First-principles data

formula; space group; theory; result
GdFeO4; I4_1/amd, no. 141; r²SCAN+U; "nearest-neighbour Fe–O distance 1.71 angstrom; nearest-neighbour Gd–O distance 2.36 angstrom"
C20H13I; R-3, no. 148; r²SCAN+rVV10; "nearest-neighbour C–H distance 1.08 angstrom; C–C nearest-neighbor distance 1.38 angstrom; nearest-neighbour C–I distance 2.16 angstrom"
RbAl3P6O20; C222_1, no. 20; DFT-r2SCAN; "nearest-neighbour P–O distance 1.49 angstrom; nearest-neighbour Al–O distance 1.73 angstrom; nearest-neighbour Rb–O distance 2.96 angstrom"
Mo9NiSi6; I-42m, no. 121; DFT-r2SCAN; "nearest-neighbour Ni–Si distance 2.43 angstrom; nearest-neighbour Mo–Ni distance 2.45 angstrom; Si–Si nearest-neighbor distance 2.45 angstrom; nearest-neighbour Mo–Si distance 2.53 angstrom"
BaMnPuSe4; P2_1/m, no. 11; r²SCAN+rVV10; "nearest-neighbour Mn–Se distance 2.42 angstrom; nearest-neighbour Pu–Se distance 2.95 angstrom; nearest-neighbour Ba–Se distance 3.21 angstrom"
Y3Mg3IrPdCu; P-6, no. 174; DFT-r2SCAN; "nearest-neighbour Mg–Cu distance 2.69 angstrom; nearest-neighbour Mg–Ir distance 2.87 angstrom; nearest-neighbour Mg–Pd distance 2.87 angstrom; nearest-neighbour Y–Ir distance 2.92 angstrom"
Mg14AlBi; Amm2, no. 38; DFT-r2SCAN; "nearest-neighbour Mg–Al distance 3.11 angstrom; Mg–Mg nearest-neighbor distance 3.12 angstrom; nearest-neighbour Mg–Bi distance 3.15 angstrom"
Sc5Co4Zn; P4/mmm, no. 123; DFT-r2SCAN; "nearest-neighbour Sc–Co distance 2.68 angstrom; nearest-neighbour Sc–Zn distance 2.90 angstrom"
Rh5Sn; Cmmm, no. 65; DFT-r2SCAN; "Rh–Rh nearest-neighbor distance 2.66 angstrom; nearest-neighbour Rh–Sn distance 2.75 angstrom"
Y4Ge2SeS; P2/m, no. 10; DFT-r2SCAN; "nearest-neighbour Y–Ge distance 2.85 angstrom; nearest-neighbour Y–S distance 2.92 angstrom; nearest-neighbour Y–Se distance 2.95 angstrom"
Ag3ZnSn; P2_1/m, no. 11; DFT-r2SCAN; "Zn–Zn nearest-neighbor distance 2.57 angstrom; nearest-neighbour Ag–Zn distance 2.67 angstrom; nearest-neighbour Ag–Sn distance 2.82 angstrom"
Ca5Ag2Bi5; C2/m, no. 12; r²SCAN+rVV10; "nearest-neighbour Ag–Bi distance 2.83 angstrom; nearest-neighbour Ca–Ag distance 3.06 angstrom; Bi–Bi nearest-neighbor distance 3.16 angstrom; nearest-neighbour Ca–Bi distance 3.19 angstrom"
Pd2Ga3; P-3m1, no. 164; DFT-r2SCAN; nearest-neighbour Pd–Ga distance 2.52 angstrom
ZrCoGe3; Cmmm; DFT-r2SCAN; "nearest-neighbour Co–Ge distance 2.19 angstrom; nearest-neighbour Zr–Ge distance 2.96 angstrom"
Na2EuIO6; P2_1/c, no. 14; DFT-r2SCAN; "nearest-neighbour I–O distance 1.88 angstrom; nearest-neighbour Eu–O distance 2.26 angstrom; nearest-neighbour Na–O distance 2.38 angstrom"
Cu2InVS4; Ama2, no. 40; DFT-r2SCAN; "nearest-neighbour V–S distance 2.15 angstrom; nearest-neighbour Cu–S distance 2.28 angstrom; nearest-neighbour In–S distance 2.94 angstrom"
C11H10BrNO2; P2_1, no. 4; r²SCAN+rVV10; "nearest-neighbour C–H distance 1.08 angstrom; nearest-neighbour C–O distance 1.21 angstrom; C–C nearest-neighbor distance 1.38 angstrom; nearest-neighbour C–N distance 1.39 angstrom; nearest-neighbour C–Br distance 1.98 angstrom"
C14H8N2O4; Pc, no. 7; r²SCAN+rVV10; "nearest-neighbour H–O distance 1.07 angstrom; nearest-neighbour C–H distance 1.08 angstrom; nearest-neighbour C–O distance 1.21 angstrom; nearest-neighbour C–N distance 1.34 angstrom; C–C nearest-neighbor distance 1.38 angstrom"
LuNi5; P6/mmm, no. 191; DFT-r2SCAN; "Ni–Ni nearest-neighbor distance 2.39 angstrom; nearest-neighbour Lu–Ni distance 2.76 angstrom"
Ag2PbIrCl8; P2/m; r²SCAN+rVV10; "nearest-neighbour Ir–Cl distance 2.32 angstrom; nearest-neighbour Ag–Cl distance 2.62 angstrom; nearest-neighbour Pb–Cl distance 2.87 angstrom"
C10H14DyN3O10; P-1, no. 2; r²SCAN+rVV10; "nearest-neighbour H–O distance 0.98 angstrom; nearest-neighbour H–C distance 1.08 angstrom; nearest-neighbour N–C distance 1.15 angstrom; nearest-neighbour N–O distance 1.22 angstrom; nearest-neighbour C–O distance 1.33 angstrom; nearest-neighbour Dy–O distance 2.25 angstrom"
Li3Mg2US6; C2/m, no. 12; DFT-r2SCAN; "nearest-neighbour Mg–S distance 2.61 angstrom; nearest-neighbour U–S distance 2.61 angstrom; nearest-neighbour Li–S distance 2.66 angstrom"
PdPt4Te8; R-3m; r²SCAN+rVV10; "nearest-neighbour Pt–Te distance 2.68 angstrom; nearest-neighbour Pd–Te distance 2.80 angstrom"
MnAlTe4; P2/m; r²SCAN+rVV10; "nearest-neighbour Mn–Te distance 2.69 angstrom; nearest-neighbour Al–Te distance 2.76 angstrom"
Cs4TeS; P4/mmm, no. 123; r²SCAN+rVV10; "nearest-neighbour Cs–S distance 3.56 angstrom; nearest-neighbour Cs–Te distance 3.77 angstrom"
NiPd5Au6; Immm; DFT-r2SCAN; "nearest-neighbour Pd–Au distance 2.76 angstrom; nearest-neighbour Ni–Au distance 2.79 angstrom"
Ag5In; C2/m; DFT-r2SCAN; "Ag–Ag nearest-neighbor distance 2.92 angstrom; nearest-neighbour Ag–In distance 2.93 angstrom"
Pb3AtBr5; C2/m; r²SCAN+rVV10; "nearest-neighbour Pb–Br distance 3.00 angstrom; nearest-neighbour Pb–At distance 3.18 angstrom"
Cs2Zn2S3; C2/m, no. 12; r²SCAN+rVV10; "nearest-neighbour Zn–S distance 2.27 angstrom; nearest-neighbour Cs–S distance 3.31 angstrom"